With GGA-PBE, we obtain for GeS (R3m) a unit-cell volume (hexagonal axes) of 126.4 Å³, a number of atoms in the cell of 6 and a volume per atom of 21.07 Å³. Calculations on hexagonal GeS₂ (P6₃mc, no. 186) with vdW-DF-cx yield a unit-cell volume (6 atoms) of 117.1 Å³. With vdW-DF2, we obtain for tetragonal TiNb₄Ru₅ (P4/mmm, no. 123) a unit-cell volume of 168.1 Å³ and a number of formula units Z of 1. Calculations on orthorhombic FeSbO₃ (Pcca, no. 54) with r2SCAN+rVV10 yield a unit-cell volume (20 atoms) of 271.0 Å³ and a volume per atom of 13.55 Å³. Calculations on cinnabar-type HgSe (P3₁21, no. 152) with r2SCAN+rVV10 yield a unit-cell volume (6 atoms) of 157.7 Å³. Calculations on double perovskite Ca₂ScNbO₆ with r2SCAN meta-GGA yield a unit-cell volume of 243.8 Å³ and a number of formula units Z of 2. With SevenNet-l3i5 (machine-learned potential), we obtain for tetragonal La₂RuVO₆ (P4/mmm, no. 123) a unit-cell volume (Z = 1) of 125.7 Å³ and a volume per atom of 12.57 Å³. With r2SCAN meta-GGA, we obtain for HfZr3O (Pm-3m) a unit-cell volume of 93.20 Å³ and a number of formula units Z of 1.